Calculated properties

- Si3Ge (P-4m2): PET-OMat-S (machine-learned potential) volume of the conventional unit cell (4 atoms) 84.51 Å³
- PdAu (P6_3/mmc): MACE-MPA-0 (machine-learned potential) volume of the conventional unit cell (4 atoms) 81.04 Å³, volume per atom 20.26 Å³
- InAlPt5Pd (Immm): DFT-HSE06 volume of the conventional unit cell 245.2 Å³, number of formula units Z 2, volume per atom 15.33 Å³
- PdTl2Se2 (Pbam): r2SCAN+rVV10 volume of the conventional unit cell 253.6 Å³, number of atoms in the cell 10, volume per atom 25.36 Å³
- Ti6AgSn (P-6m2): PET-OMat-S (machine-learned potential) volume of the conventional unit cell 141.8 Å³, number of formula units Z 1
- TlGeS3 (P-31m): HSE06+D3(BJ) volume of the conventional unit cell 220.5 Å³, number of formula units Z 2, volume per atom 22.05 Å³
- GdO2 (Fm-3m): DFT-r2SCAN volume of the conventional unit cell (12 atoms) 161.7 Å³
- Ba3Y4O9 (R-3): DFT (LDA) volume of the conventional unit cell (hexagonal axes) 784.2 Å³, number of formula units Z 3
- Al2In2SSe3 (Pm): r2SCAN+D3(BJ) volume of the conventional unit cell (8 atoms) 209.3 Å³
- TaP (tantalum phosphide) (Fm-3m): WC volume of the conventional unit cell 126.9 Å³, number of atoms in the cell 8
- KAu5Cd4 (P4/mmm): DFT-r2SCAN volume of the conventional unit cell (Z = 1) 210.3 Å³
- Mo3WZr2 (R-3m): DFT-r2SCAN volume of the conventional unit cell (hexagonal axes) 330.1 Å³, number of formula units Z 3
- n = 2 Ruddlesden–Popper Hf2Ba3S7: optB88-vdW volume of the conventional unit cell (Z = 2) 639.9 Å³
- AlRuBiLaO6 (R3): SevenNet-0 (machine-learned potential) volume of the conventional unit cell (hexagonal axes, 30 atoms) 361.6 Å³
- inverse trirutile Cr2TeO6: MACE-MPA-0 (machine-learned potential) (remark: not the ground state) volume of the conventional unit cell (Z = 2) 195.2 Å³
- B2 thorium monophosphide: DFT-r2SCAN volume of the conventional unit cell 45.05 Å³, number of atoms in the cell 2
- AlCdLa3S7 (P6_3): DFT-r2SCAN volume of the conventional unit cell (24 atoms) 565.2 Å³, volume per atom 23.55 Å³
- In4Al2P3N3 (Cm): PET-OMat-S (machine-learned potential) volume of the conventional unit cell (Z = 2) 447.5 Å³
- VPd5As (P4/mmm): DFT-r2SCAN volume of the conventional unit cell (7 atoms) 108.5 Å³
- AuBa2P (I4/mmm): DFT-r2SCAN volume of the conventional unit cell (Z = 2) 244.3 Å³
- Ta2GaC MAX phase (P63/mmc): DFT (LDA) volume of the conventional unit cell (Z = 2) 109.7 Å³
- Co3SrB2 (P6/mmm): DFT-r2SCAN volume of the conventional unit cell (6 atoms) 66.72 Å³
- ZnBe5O6 (Cm): DFT-PBE volume of the conventional unit cell 187.7 Å³, number of atoms in the cell 24
- InZrHf (I4mm): DFT-PBEsol volume of the conventional unit cell (6 atoms) 129.6 Å³